First-principles data

When N_O in tetragonal lanthanum vanadate (under the most favorable growth conditions for the defect) is calculated with r²SCAN with HSE06 band edges, the defect formation energy ΔHD,q (q = +1, EF = EV) is 1.54 eV, the defect formation energy ΔHD,q (q = 0, EF = EV) is 2.87 eV and the defect formation energy ΔHD,q (q = -1, EF = EV) is 5.17 eV.
We ran r²SCAN+rVV10 with HSE06 band edges on Y_Rb in Rb2YScTe4 (rubidium yttrium scandium telluride) (space group P2/m) (1e site at (0.5, 0.5, 0), most favorable growth conditions for the defect) and found that its defect formation energy ΔHD,q (q = +2, EF = EV) is -0.68 eV, its defect formation energy ΔHD,q (q = +1, EF = EV) is 0.47 eV and its defect formation energy ΔHD,q (q = 0, EF = EV) is 2.19 eV.
We ran r²SCAN+rVV10 with HSE06 band edges on I_Se in SbSe2 (space group C2/m) (4i site at (0.35, 0, 0.4), under the growth conditions most favorable for the defect) (remark: further charges may be stable) and found that its defect formation energy ΔHD,q (q = +1, EF = EV) is 0.87 eV and its defect formation energy ΔHD,q (q = -1, EF = EV) is 3.09 eV.
When Cl_O in tetragonal rutile tin dioxide (under the most favorable growth conditions for the defect) is calculated with r²SCAN with HSE06 band edges (remark: further charges may be stable), the defect formation energy ΔHD,q (q = 0, EF = EV) is 2.78 eV.
When Eu_Ca in SrCaSi (strontium calcium silicide) (space group Pnma) (under the most favorable growth conditions for the defect) is calculated with r²SCAN with HSE06 band edges, the defect formation energy ΔHD,q (q = +1, EF = EV) is -0.24 eV and the defect formation energy ΔHD,q (q = 0, EF = EV) is -0.04 eV.
When As on P's site in CuP10 (space group P-1) (site 2i at 0.17 0.13 0.01, in the growth that favours it most) is calculated with r²SCAN+rVV10 with HSE06 band edges, the defect formation energy ΔHD,q (q = 0, EF = EV) is 0.00 eV.
When Ni_In in potassium tetrabromoindate (space group Pnna) (under the most favorable growth conditions for the defect) is calculated with r²SCAN+rVV10 with HSE06 band edges (remark: further charges may be stable), the defect formation energy ΔHD,q (q = 0, EF = EV) is 1.85 eV, the defect formation energy ΔHD,q (q = -1, EF = EV) is 4.01 eV and the defect formation energy ΔHD,q (q = -2, EF = EV) is 8.59 eV.
When C_O in Tm3B5O12 (space group Pmna) (4g site at (0.25, 0.34, 0.25), under growth conditions most favorable to the defect) is calculated with r²SCAN with HSE06 band edges (remark: further charges may be stable), the defect formation energy ΔHD,q (q = +1, EF = EV) is 2.61 eV, the defect formation energy ΔHD,q (q = 0, EF = EV) is 5.25 eV and the defect formation energy ΔHD,q (q = -1, EF = EV) is 7.96 eV.
When F_Te in CuYTeS (space group P21/c) (under the most favorable growth conditions for the defect) is calculated with r²SCAN with HSE06 band edges, the defect formation energy ΔHD,q (q = +1, EF = EV) is 1.75 eV and the defect formation energy ΔHD,q (q = -1, EF = EV) is 3.67 eV.
When v_La in La6WO12 (lanthanum tungsten oxide) (space group R-3) (under the most favorable growth conditions for the defect) is calculated with r²SCAN with HSE06 band edges, the defect formation energy ΔHD,q (q = +3, EF = EV) is 1.35 eV, the defect formation energy ΔHD,q (q = +2, EF = EV) is 2.12 eV, the defect formation energy ΔHD,q (q = +1, EF = EV) is 3.53 eV, the defect formation energy ΔHD,q (q = -2, EF = EV) is 7.41 eV and the defect formation energy ΔHD,q (q = -3, EF = EV) is 9.45 eV.
We ran r²SCAN+rVV10 with HSE06 band edges on Sb on Al's site in Al2SbAs (space group I-42d) (in the growth that favours it most) and found that its defect formation energy ΔHD,q (q = +2, EF = EV) is 0.36 eV, its defect formation energy ΔHD,q (q = +1, EF = EV) is 0.91 eV, its defect formation energy ΔHD,q (q = 0, EF = EV) is 1.88 eV, its defect formation energy ΔHD,q (q = -1, EF = EV) is 3.68 eV and its defect formation energy ΔHD,q (q = -2, EF = EV) is 5.64 eV.
When Zn on Ag's site in AgZn2AlSe4 (space group I-42m) (in the growth that favours it most) is calculated with r²SCAN with HSE06 band edges, the defect formation energy ΔHD,q (q = +1, EF = EV) is -0.91 eV and the defect formation energy ΔHD,q (q = 0, EF = EV) is 1.27 eV.
We ran r²SCAN with HSE06 band edges on Li on Ca's site in Ca4NiO6 (space group R-3c) (site 6a at 0 0 0.25, in equilibrium with the phases into which the crystal would decompose) and found that its defect formation energy ΔHD,q (q = +1, EF = EV) is 0.49 eV, its defect formation energy ΔHD,q (q = 0, EF = EV) is 1.21 eV and its defect formation energy ΔHD,q (q = -1, EF = EV) is 1.98 eV.
When interstitial S in Sc2O2S (space group P63/mmc) (in the growth that favours it most) is calculated with r²SCAN with HSE06 band edges, the defect formation energy ΔHD,q (q = +2, EF = EV) is 3.01 eV, the defect formation energy ΔHD,q (q = +1, EF = EV) is 3.53 eV and the defect formation energy ΔHD,q (q = 0, EF = EV) is 4.25 eV.
When interstitial S in Sr3Te2S (space group I4/mmm) (in the growth that favours it most) is calculated with r²SCAN+rVV10 with HSE06 band edges (remark: further charges may be stable), the defect formation energy ΔHD,q (q = -1, EF = EV) is 3.11 eV and the defect formation energy ΔHD,q (q = -2, EF = EV) is 4.88 eV.
When Ni_Hg in HgBeS2 (mercury beryllium sulfide) (space group I-42d) (under the most favorable growth conditions for the defect) is calculated with r²SCAN with HSE06 band edges (remark: further charges may be stable), the defect formation energy ΔHD,q (q = +2, EF = EV) is 0.77 eV, the defect formation energy ΔHD,q (q = +1, EF = EV) is 0.19 eV, the defect formation energy ΔHD,q (q = 0, EF = EV) is 0.44 eV, the defect formation energy ΔHD,q (q = -1, EF = EV) is 2.36 eV and the defect formation energy ΔHD,q (q = -2, EF = EV) is 5.56 eV.
We ran r²SCAN with HSE06 band edges on Sm on Pb's site in PbUO4 (space group Pbcm) (in the growth that favours it most) (remark: further charges may be stable) and found that its defect formation energy ΔHD,q (q = +1, EF = EV) is -1.13 eV.
When Zr on Sc's site in ScSbSe3 (space group R3m) (in the growth that favours it most) is calculated with r²SCAN+rVV10 with HSE06 band edges (remark: further charges may be stable), the defect formation energy ΔHD,q (q = +1, EF = EV) is -0.24 eV, the defect formation energy ΔHD,q (q = -1, EF = EV) is 1.28 eV and the defect formation energy ΔHD,q (q = -2, EF = EV) is 2.39 eV.
When interstitial H in La3CuO2S3 (space group Pnma) (in the growth that favours it most) is calculated with r²SCAN with HSE06 band edges, the defect formation energy ΔHD,q (q = +1, EF = EV) is 0.46 eV and the defect formation energy ΔHD,q (q = -1, EF = EV) is 2.82 eV.
We ran r²SCAN with HSE06 band edges on Al_Sn in Ba4Sn3O10 (barium tin oxide) (space group I4/mmm) (lattice site 2a (0 0 0), growth environment most favourable for its incorporation) and found that its defect formation energy ΔHD,q (q = +2, EF = EV) is 0.54 eV and its defect formation energy ΔHD,q (q = -1, EF = EV) is 2.84 eV.
We ran r²SCAN+rVV10 with HSE06 band edges on Be on Al's site in MgInAlTe4 (space group I-4) (in the growth that favours it most) and found that its defect formation energy ΔHD,q (q = 0, EF = EV) is 1.41 eV and its defect formation energy ΔHD,q (q = -1, EF = EV) is 1.52 eV.
We ran r²SCAN+rVV10 with HSE06 band edges on interstitial H in Ge3F8 (space group P21/c) (in the growth that favours it most) and found that its defect formation energy ΔHD,q (q = +1, EF = EV) is -1.55 eV and its defect formation energy ΔHD,q (q = -1, EF = EV) is 4.86 eV.
We ran r²SCAN+rVV10 with HSE06 band edges on Li_i in vanadium pentoxide (space group Cmcm) (Δμ from equilibrium with the host's decomposition products) and found that its defect formation energy ΔHD,q (q = +1, EF = EV) is -1.84 eV, its defect formation energy ΔHD,q (q = 0, EF = EV) is 0.95 eV and its defect formation energy ΔHD,q (q = -1, EF = EV) is 5.52 eV.
We ran r²SCAN with HSE06 band edges on Li_Cd in barium cadmium tantalate (space group P-3m1) (under the most favorable growth conditions for the defect) (remark: further charges may be stable) and found that its defect formation energy ΔHD,q (q = -1, EF = EV) is 1.88 eV.
We ran r²SCAN with HSE06 band edges on As_S in Sr2P2S6 (space group P21/c) (4e site at (0.28, 0.69, 0.96), most favorable growth conditions for the defect) and found that its defect formation energy ΔHD,q (q = +2, EF = EV) is -0.24 eV, its defect formation energy ΔHD,q (q = +1, EF = EV) is 0.20 eV, its defect formation energy ΔHD,q (q = 0, EF = EV) is 1.59 eV and its defect formation energy ΔHD,q (q = -1, EF = EV) is 3.51 eV.
When S_O in C3H12NNaO8P2 (space group P-1) (Wyckoff 2i, x = 0.36, y = 0.3, z = 0.97, at equilibrium with the decomposition phases) is calculated with r²SCAN+rVV10 with HSE06 band edges (remark: further charges may be stable), the defect formation energy ΔHD,q (q = +1, EF = EV) is -0.90 eV.
When S_F in BiB2O4F (space group P32) (under the most favorable growth conditions for the defect) is calculated with r²SCAN with HSE06 band edges, the defect formation energy ΔHD,q (q = +3, EF = EV) is -1.38 eV, the defect formation energy ΔHD,q (q = +1, EF = EV) is 1.00 eV, the defect formation energy ΔHD,q (q = 0, EF = EV) is 2.67 eV and the defect formation energy ΔHD,q (q = -1, EF = EV) is 5.04 eV.
We ran r²SCAN+rVV10 with HSE06 band edges on Se_Zn in CdZnSe2 (cadmium zinc selenide) (space group R3m) (under the most favorable growth conditions for the defect) and found that its defect formation energy ΔHD,q (q = +2, EF = EV) is 1.22 eV, its defect formation energy ΔHD,q (q = +1, EF = EV) is 1.14 eV, its defect formation energy ΔHD,q (q = 0, EF = EV) is 1.49 eV, its defect formation energy ΔHD,q (q = -1, EF = EV) is 2.89 eV and its defect formation energy ΔHD,q (q = -2, EF = EV) is 4.35 eV.
We ran r²SCAN with HSE06 band edges on Zr_Sc in pyrochlore scandium disilicate (space group Fd-3m) (under the most favorable growth conditions for the defect) and found that its defect formation energy ΔHD,q (q = +1, EF = EV) is -3.08 eV, its defect formation energy ΔHD,q (q = 0, EF = EV) is 1.58 eV and its defect formation energy ΔHD,q (q = -1, EF = EV) is 6.46 eV.
When v_Pd in PdNa2P2O7 (space group C2/c) (under the most favorable growth conditions for the defect) is calculated with r²SCAN with HSE06 band edges (remark: further charges may be stable), the defect formation energy ΔHD,q (q = -1, EF = EV) is 3.98 eV and the defect formation energy ΔHD,q (q = -2, EF = EV) is 6.21 eV.
We ran r²SCAN+rVV10 with HSE06 band edges on Li_Cd in SnCdCu2Te2S2 (space group Fmm2) (under the most favorable growth conditions for the defect) and found that its defect formation energy ΔHD,q (q = 0, EF = EV) is 0.42 eV and its defect formation energy ΔHD,q (q = -1, EF = EV) is 0.45 eV.
We ran r²SCAN+rVV10 with HSE06 band edges on Ca_Sb in AgCaSbTe3 (space group P21/m) (under the most favorable growth conditions for the defect) and found that its defect formation energy ΔHD,q (q = 0, EF = EV) is 0.39 eV and its defect formation energy ΔHD,q (q = -1, EF = EV) is 0.40 eV.